{"formula": "MgAl₂TeS₆", "sg": "C2/c, No. 15", "case": "at 300 K", "xc": "r2SCAN", "median heat-carrier MFP [nm]": 53, "median v_g (heat carriers) [km/s]": 2.7, "median lifetime of the phonons responsible for heat conduction [ps]": 17}
{"formula": "MgInAlTe₄", "sg": "I-4, No. 82", "case": "at 300 K", "xc": "r2SCAN+rVV10", "median heat-carrier MFP [nm]": 73, "median v_g (heat carriers) [km/s]": 1.6, "median lifetime of the phonons responsible for heat conduction [ps]": 41}
{"formula": "RbMgP", "sg": "P4/nmm, No. 129", "case": "at 300 K", "xc": "r2SCAN+rVV10", "median heat-carrier MFP [nm]": 42, "median v_g (heat carriers) [km/s]": 2.4, "median lifetime of the phonons responsible for heat conduction [ps]": 15}
{"formula": "CaLuO(BO₃)", "sg": "Pnma, No. 62", "case": "at 600 K", "xc": "r2SCAN", "median heat-carrier MFP [nm]": 8.6, "median v_g (heat carriers) [km/s]": 2.6, "median lifetime of the phonons responsible for heat conduction [ps]": 3.0}
{"formula": "A15 Cr₃Ge", "case": "at 300 K", "xc": "r2SCAN", "median heat-carrier MFP [nm]": 26, "median v_g (heat carriers) [km/s]": 2.8, "median lifetime of the phonons responsible for heat conduction [ps]": 9.2}
{"formula": "γ-bismuth triborate", "case": "at 600 K", "xc": "r2SCAN", "median heat-carrier MFP [nm]": 1.9, "median v_g (heat carriers) [km/s]": 2.3, "median lifetime of the phonons responsible for heat conduction [ps]": 1.0}
{"formula": "La₂CuN₂F₂", "sg": "I4/mmm, No. 139", "case": "at 600 K", "xc": "r2SCAN", "median heat-carrier MFP [nm]": 6.4, "median v_g (heat carriers) [km/s]": 2.8, "median lifetime of the phonons responsible for heat conduction [ps]": 2.6}
{"formula": "scheelite-type neodymium arsenate", "case": "at 300 K", "xc": "r2SCAN", "median heat-carrier MFP [nm]": 41, "median v_g (heat carriers) [km/s]": 3.1, "median lifetime of the phonons responsible for heat conduction [ps]": 11}
{"formula": "calcium cyanate (CaC₂O₂N₂)", "sg": "R3c, No. 161", "case": "at 300 K", "xc": "r2SCAN", "median heat-carrier MFP [nm]": 1.0, "median v_g (heat carriers) [km/s]": 1.8, "median lifetime of the phonons responsible for heat conduction [ps]": 0.53}
{"formula": "La₂Pt₂O₇", "sg": "Fd-3m, No. 227", "case": "at 600 K", "xc": "r2SCAN", "median heat-carrier MFP [nm]": 48, "median v_g (heat carriers) [km/s]": 2.7, "median lifetime of the phonons responsible for heat conduction [ps]": 20}
{"formula": "FeB-type titanium monoboride", "case": "at 600 K", "xc": "r2SCAN", "median heat-carrier MFP [nm]": 95, "median v_g (heat carriers) [km/s]": 5.8, "median lifetime of the phonons responsible for heat conduction [ps]": 15}
{"formula": "MnTiO₄", "sg": "P2₁/c, No. 14", "case": "at 600 K", "xc": "r2SCAN+U", "median heat-carrier MFP [nm]": 11, "median v_g (heat carriers) [km/s]": 4.6, "median lifetime of the phonons responsible for heat conduction [ps]": 2.0}
{"formula": "Y₂MgZrO₆", "sg": "P2₁/c, No. 14", "case": "at 300 K", "xc": "r2SCAN", "median heat-carrier MFP [nm]": 26, "median v_g (heat carriers) [km/s]": 3.5, "median lifetime of the phonons responsible for heat conduction [ps]": 6.3}
{"formula": "Mo2C", "sg": "Pbcn", "case": "at 600 K", "xc": "r2SCAN", "median heat-carrier MFP [nm]": 31, "median v_g (heat carriers) [km/s]": 2.9, "median lifetime of the phonons responsible for heat conduction [ps]": 12}
{"formula": "Ba₂CoNbO₆", "sg": "I4/mmm, No. 139", "case": "at 600 K", "xc": "r2SCAN+U", "median heat-carrier MFP [nm]": 3.4, "median v_g (heat carriers) [km/s]": 3.1, "median lifetime of the phonons responsible for heat conduction [ps]": 1.9}
{"formula": "YAgTe₂", "sg": "P-42₁m, No. 113", "case": "at 300 K", "xc": "r2SCAN+rVV10", "median heat-carrier MFP [nm]": 21, "median v_g (heat carriers) [km/s]": 1.6, "median lifetime of the phonons responsible for heat conduction [ps]": 14}
{"formula": "fergusonite neodymium niobate", "case": "at 600 K", "xc": "r2SCAN", "median heat-carrier MFP [nm]": 4.0, "median v_g (heat carriers) [km/s]": 2.9, "median lifetime of the phonons responsible for heat conduction [ps]": 1.4}
{"formula": "iridium trifluoride (IrF₃)", "sg": "R-3c, No. 167", "case": "at 300 K", "xc": "r2SCAN", "median heat-carrier MFP [nm]": 62, "median v_g (heat carriers) [km/s]": 3.1, "median lifetime of the phonons responsible for heat conduction [ps]": 19}
{"formula": "BiAlTeO₆", "sg": "P-31c, No. 163", "case": "at 300 K", "xc": "r2SCAN", "median heat-carrier MFP [nm]": 22, "median v_g (heat carriers) [km/s]": 2.4, "median lifetime of the phonons responsible for heat conduction [ps]": 11}
{"formula": "TiCu₂", "sg": "Cmcm, No. 63", "case": "at 300 K", "xc": "r2SCAN", "median heat-carrier MFP [nm]": 11, "median v_g (heat carriers) [km/s]": 2.4, "median lifetime of the phonons responsible for heat conduction [ps]": 4.6}
{"formula": "trivanadium heptoxide (V₃O₇)", "sg": "Pmmn, No. 59", "case": "at 300 K", "xc": "r2SCAN+U+rVV10", "median heat-carrier MFP [nm]": 37, "median v_g (heat carriers) [km/s]": 3.5, "median lifetime of the phonons responsible for heat conduction [ps]": 10}
{"formula": "ordered MoTe₁.₅Se₀.₅", "sg": "P3m1, No. 156", "case": "at 300 K", "xc": "r2SCAN+rVV10", "median heat-carrier MFP [nm]": 100, "median v_g (heat carriers) [km/s]": 2.3, "median lifetime of the phonons responsible for heat conduction [ps]": 34}
{"formula": "SrZnCl₄", "sg": "I4₁/a, No. 88", "case": "at 300 K", "xc": "r2SCAN+rVV10", "median heat-carrier MFP [nm]": 18, "median v_g (heat carriers) [km/s]": 2.0, "median lifetime of the phonons responsible for heat conduction [ps]": 7.4}
{"formula": "IrAsTe", "sg": "P2₁3, No. 198", "case": "at 300 K", "xc": "r2SCAN", "median heat-carrier MFP [nm]": 130, "median v_g (heat carriers) [km/s]": 2.7, "median lifetime of the phonons responsible for heat conduction [ps]": 39}